First-principles data

We ran r²SCAN on a neutral Zr vacancy (V_Zr) in SrBi₂ZrO₆ [No. 146] (relative to the pure elements, supercell of 40 atoms) and found that its defect formation enthalpy ΔH_f is 12.2 eV.
When neutral antisite Ga on the Zn sublattice (Ga_Zn) in ZnGa₂S₂Te₂ [No. 1] (relative to the pure elements, supercell of 35 atoms) is calculated with HSE (remark: doubtful: it includes the strain energy of another functional's geometry), the defect formation enthalpy ΔH_f is 1.7 eV.
We ran WC on a neutral native Cu interstitial (Cuᵢ) in Au₈CuGe₂ [No. 12] (relative to the pure elements, supercell of 33 atoms) (remark: doubtful: it includes the strain energy of another functional's geometry) and found that its defect formation enthalpy ΔH_f is 0.0 eV.
We ran HSE on a neutral interstitial C atom (Cᵢ) in CaLa₄Se₅ [No. 87] (relative to the pure elements, supercell of 30 atoms) (remark: doubtful: it includes the strain energy of another functional's geometry) and found that its defect formation enthalpy ΔH_f is 1.9 eV.
We ran LDA on neutral antisite Ga on the Al sublattice (Ga_Al) in MgZnGa₂Al₂O₈ [No. 44] (relative to the pure elements, supercell of 28 atoms) (remark: doubtful: it includes the strain energy of another functional's geometry) and found that its defect formation enthalpy ΔH_f is 3.0 eV.
We ran r2SCAN+rVV10 on a neutral S vacancy (V_S) in AgScP₂S₆ [No. 163] (S-rich) and found that its defect formation enthalpy ΔH_f is 1.6 eV.
When a neutral Fe vacancy (V_Fe) (site 1 of 3) in Fe₇Co [No. 139] (supercell of 32 atoms, under cobalt-rich conditions) is calculated with GGA-PBEsol, the defect formation enthalpy ΔH_f is 2.1 eV.
We ran r²SCAN on a neutral Co vacancy in CoGeTe [Pbca] (24-atom cell, from the pure elements) and found that its defect formation enthalpy ΔH_f is 1.9 eV.
When a neutral Ba vacancy (V_Ba) in BaZn₂Si₂O₇ [No. 63] (Ba-rich) is calculated with r²SCAN, the defect formation enthalpy ΔH_f is 11.1 eV.
When neutral antisite Cu on the Al sublattice (Cu_Al) in TiIrCuAl [No. 216] (relative to the pure elements, supercell of 32 atoms) is calculated with GGA-PBEsol, the defect formation enthalpy ΔH_f is 1.5 eV.
When a neutral Ru vacancy (V_Ru) in L12 NbRu₃ (Ru-rich) is calculated with r²SCAN, the defect formation enthalpy ΔH_f is 2.4 eV.
We ran r²SCAN on a neutral O vacancy (V_O) in Ca₂PbSnSi₂O₁₀ [No. 2] (O-rich) and found that its defect formation enthalpy ΔH_f is 1.5 eV.
We ran GGA-PBEsol on neutral antisite Al on the Cu sublattice (Al_Cu) in TiCuAl [No. 187] (relative to the pure elements, supercell of 36 atoms) and found that its defect formation enthalpy ΔH_f is -0.4 eV.
When neutral antisite Ag on the Ge sublattice (Ag_Ge) in Ag₂GeTe₃ [No. 8] (relative to the pure elements, supercell of 30 atoms) is calculated with HSE (remark: doubtful: it includes the strain energy of another functional's geometry), the defect formation enthalpy ΔH_f is 1.1 eV.
We ran GGA-PBEsol on a neutral Pd vacancy in ZrPdSb [Pnma] (24-atom cell, from the pure elements) and found that its defect formation enthalpy ΔH_f is 1.0 eV.
We ran r²SCAN on a neutral interstitial H atom (Hᵢ) in RuPt₄ [No. 87] (supercell of 30 atoms, under platinum-rich conditions) and found that its defect formation enthalpy ΔH_f is 0.6 eV.
We ran optB88-vdW on a neutral Sb-on-Mg antisite (site 1 of 3) in Ba2Mg4Sn3Sb [P-4m2] (40-atom cell, from the pure elements) (remark: doubtful: it includes the strain energy of another functional's geometry) and found that its defect formation enthalpy ΔH_f is 1.0 eV.
When a neutral S vacancy in Bi3O2S3 [I4/mmm] (site 4e at 0 0 0.48, S-rich) is calculated with r2SCAN+rVV10, the defect formation enthalpy ΔH_f is 0.7 eV.
When a neutral In vacancy (V_In) in ZnIn₂SnAs₄ [No. 121] (In-rich) is calculated with r2SCAN+rVV10 (remark: ends as As on In's site beside a vacancy of As), the defect formation enthalpy ΔH_f is 2.7 eV.
When a neutral In vacancy (V_In) in Mg₃Pd₄In₂ [No. 164] (relative to the pure elements, supercell of 36 atoms) is calculated with r²SCAN, the defect formation enthalpy ΔH_f is 2.3 eV.
We ran HSE on a neutral P vacancy (V_P) (site 4 of 8) in GaAl₇P₈ [No. 156] (relative to the pure elements, supercell of 64 atoms) (remark: doubtful: it includes the strain energy of another functional's geometry) and found that its defect formation enthalpy ΔH_f is 4.4 eV.
We ran rev-vdW-DF2 on a neutral Te vacancy (site 1 of 4) in W2MoSe2Te4 [P3m1] (36-atom cell, from the pure elements) and found that its defect formation enthalpy ΔH_f is 2.5 eV.
We ran GGA-PBEsol on a neutral interstitial O atom (Oᵢ) in Cs₂LaLuS₄ [No. 164] (relative to the pure elements, supercell of 32 atoms) and found that its defect formation enthalpy ΔH_f is -1.0 eV.
We ran LDA on a neutral Co vacancy (V_Co) in UCo₂Si₂ [No. 69] (relative to the pure elements, supercell of 30 atoms) (remark: doubtful) and found that its defect formation enthalpy ΔH_f is 1.4 eV.